formula, space group, theory, remark, electron effective mass [m_e]
CdBe₃SeTe₃, No. 38, HSE06 hybrid DFT, -, 0.23
MgCd₇S₄Se₄, No. 156, DFT (PBEsol), -, 0.10
CH₃F₂NOS, No. 2, optB88-vdW, -, 1.11
In₂AlGaSe₄, No. 1, r2SCAN meta-GGA, doubtful, 0.28
Pb₅GeO₈, No. 2, vdW-DF-cx, doubtful, 1.36
EuCuScS3, Cmcm, r2SCAN meta-GGA, -, 1.10
La2WO6, Pmn21, HSE06 hybrid DFT, -, 1.40
MgMn₅FeO₁₂, No. 1, r²SCAN+U+rVV10, -, 1.70
C₂₄H₂₀Br₂O₆, No. 2, r²SCAN+rVV10, -, 4.40
CsRb₃Pt₂H₄, No. 38, r2SCAN meta-GGA, -, 0.40
RbHgAuSe2, P2/c, r²SCAN+rVV10, -, 0.37
trigonal Rb₂GeF₆, -, r2SCAN meta-GGA, -, 0.62